Simulation summary

| formula | space group | theory | cell volume (12 atoms) [Å³] |
|---|---|---|---|
| tetragonal Ce1 Sc1 Si1 | I4/mmm, #139 | r2SCAN meta-GGA | 296.9 |